Simulation summary

Be2GaAlO5 [C2] was studied in DFT (r2SCAN), where its crystallographic density D_x equals 4.32 g/cc, its E_compound − E_competing phases equals 154 meV/atom and its atomisation energy per atom equals 5.81 eV per atom.
Ag3NbSe4 [P-43m] was studied in r2SCAN+rVV10, where its crystallographic density D_x equals 5.29 g/cc, its E_compound − E_competing phases equals 23 meV/atom and its atomisation energy per atom equals 3.82 eV per atom.
In6S7 [P21/m] was studied in DFT (r2SCAN), where its crystallographic density D_x equals 4.98 g/cc, its E_compound − E_competing phases equals 23 meV/atom and its atomisation energy per atom equals 3.40 eV per atom.
Within r2SCAN+rVV10, KMn4AsSe3 [Amm2] is found to have a crystallographic density D_x of 4.01 g/cc, an E_compound − E_competing phases of 46 meV/atom and an atomisation energy per atom of 3.75 eV per atom.
Measurements on Ba3N2 (phase not stated) find a density of 4.783 g/cm³ (298 K). Within r2SCAN+rVV10, Ba3N2 [R-3c] is found to have a crystallographic density D_x of 5.63 g/cc and an atomisation energy per atom of 3.82 eV per atom.
WO(PO4) [Pnma] was studied in r2SCAN+rVV10, where its crystallographic density D_x equals 4.98 g/cc, its E_compound − E_competing phases equals 10 meV/atom, its atomisation energy per atom equals 6.05 eV per atom and its N(E_F) equals 0.27 per eV per atom.
Ca4FeO5 [C2/m] was studied in r2SCAN+U, where its crystallographic density D_x equals 3.77 g/cc and its E_compound − E_competing phases equals 35 meV/atom.
Within DFT (PBE), PbGeTe2 [R3m] is found to have a crystallographic density D_x of 7.05 g/cc, an E_compound − E_competing phases of 26 meV/atom and an atomisation energy per atom of 3.10 eV per atom.
Hg2I3Br [Pmm2] was studied in r2SCAN+D3, where its crystallographic density D_x equals 6.15 g/cc and its E_compound − E_competing phases equals 12 meV/atom.
Within DFT (r2SCAN), CaAu3Ge [P4/nmm] is found to have a crystallographic density D_x of 11.19 g/cc, an atomisation energy per atom of 3.74 eV per atom and a N(E_F) of 0.41 per eV per atom.
SrAuSi3 [P4/nmm] was studied in DFT (r2SCAN), where its crystallographic density D_x equals 6.28 g/cc, its E_compound − E_competing phases equals 114 meV/atom, its atomisation energy per atom equals 4.18 eV per atom and its N(E_F) equals 0.20 per eV per atom.
Within DFT (r2SCAN), HfNi4Si [Cmmm] is found to have a crystallographic density D_x of 9.87 g/cc, an E_compound − E_competing phases of 36 meV/atom, an atomisation energy per atom of 5.51 eV per atom and a N(E_F) of 0.59 per eV per atom.
LiLaWH9 [P-6m2] was studied in DFT (PBEsol), where its crystallographic density D_x equals 6.03 g/cc and its N(E_F) equals 0.40 per eV per atom.
Measurements on unstrained ScRu (B2, Pm-3m) find a density of 7.4 g/cm³. B2 ScRu [Pm-3m] (-1% biaxial strain in the (001) plane) was studied in DFT (PBEsol), where its crystallographic density D_x equals 7.724 g/cc, its average nearest-neighbor distance equals 2.732 Å, its shortest Sc nearest-neighbour distance equals 2.732 Å, its longest Sc–neighbour distance in the first coordination sphere equals 2.732 Å and its ε_⊥ (normal to the (001) plane) equals 0.857 %.
Experimentally, SiC (R3m) has a density of 3.21 g/cm³ (27R). Experimentally, SiC (phase not stated) has a cohesive energy of 6.34 eV per atom. 27R-SiC was studied in DFT (PBE), where its crystallographic density D_x equals 3.17 g/cc, its E_compound − E_competing phases equals 3 meV/atom and its atomisation energy per atom equals 6.41 eV per atom.
BaMnAsF [P4/nmm] was studied in r2SCAN+U, where its crystallographic density D_x equals 5.31 g/cc.
TiNbZn6 [Fm-3m] was studied in DFT (r2SCAN), where its crystallographic density D_x equals 7.49 g/cc, its E_compound − E_competing phases equals -4 meV/atom, its atomisation energy per atom equals 2.71 eV per atom and its N(E_F) equals 0.35 per eV per atom.
Within r2SCAN+rVV10, MnCr2TiS6 [P-31m] is found to have a crystallographic density D_x of 3.71 g/cc, an E_compound − E_competing phases of 33 meV/atom and an atomisation energy per atom of 4.63 eV per atom.
Within DFT (r2SCAN), SnSi3S8 [P-4] is found to have a crystallographic density D_x of 2.66 g/cc, an E_compound − E_competing phases of 35 meV/atom and an atomisation energy per atom of 4.07 eV per atom.
Within DFT (r2SCAN), La4In2O9 [C2/m] is found to have a crystallographic density D_x of 6.66 g/cc and an atomisation energy per atom of 6.11 eV per atom.
Na2Li4Br3Cl3 [P3m1] was studied in DFT (r2SCAN), where its crystallographic density D_x equals 2.45 g/cc, its E_compound − E_competing phases equals 47 meV/atom and its atomisation energy per atom equals 3.24 eV per atom.
Within r2SCAN+rVV10, HfOBr [P4/nmm] is found to have a crystallographic density D_x of 8.31 g/cc and an atomisation energy per atom of 5.96 eV per atom.
NaFeSe2 [Pna2_1] was studied in r2SCAN+rVV10, where its crystallographic density D_x equals 4.01 g/cc and its atomisation energy per atom equals 3.60 eV per atom.
CsHfReO6 [Imma] was studied in DFT (r2SCAN), where its crystallographic density D_x equals 6.76 g/cc, its E_compound − E_competing phases equals 147 meV/atom and its atomisation energy per atom equals 6.01 eV per atom.
Within DFT (r2SCAN), KZnAs [P63/mmc] is found to have a crystallographic density D_x of 3.79 g/cc, an E_compound − E_competing phases of -103 meV/atom and an atomisation energy per atom of 2.34 eV per atom.
Experiment gives LiMnO2 (orthorhombic, Pmmn) a density of 4.2 g/cm³. monoclinic LiMnO2 was studied in r2SCAN+U, where its crystallographic density D_x equals 4.22 g/cc and its E_compound − E_competing phases equals 15 meV/atom.
Y2MgPd2 [P4/mbm] was studied in DFT (PBE), where its crystallographic density D_x equals 6.11 g/cc, its E_compound − E_competing phases equals 5 meV/atom, its atomisation energy per atom equals 4.23 eV per atom and its N(E_F) equals 0.75 per eV per atom.
LaYAl2O6 [R32] was studied in DFT (r2SCAN), where its crystallographic density D_x equals 5.95 g/cc, its E_compound − E_competing phases equals 32 meV/atom and its atomisation energy per atom equals 6.82 eV per atom.
KNaCo4As4 [P4/mmm] was studied in DFT (r2SCAN), where its crystallographic density D_x equals 5.52 g/cc, its atomisation energy per atom equals 3.57 eV per atom and its N(E_F) equals 0.361 per eV per atom.
TiSnO3 [R3m] was studied in DFT (r2SCAN), where its crystallographic density D_x equals 5.64 g/cc, its E_compound − E_competing phases equals 113 meV/atom and its atomisation energy per atom equals 5.74 eV per atom.
Cs2K3NaP2 [P-6m2] was studied in DFT (r2SCAN), where its crystallographic density D_x equals 2.64 g/cc, its E_compound − E_competing phases equals 50 meV/atom and its atomisation energy per atom equals 1.80 eV per atom.
Within r2SCAN+rVV10, Y2Tc3NiP4 [P-4m2] is found to have a crystallographic density D_x of 6.98 g/cc, an E_compound − E_competing phases of 103 meV/atom, an atomisation energy per atom of 5.75 eV per atom and a N(E_F) of 0.63 per eV per atom.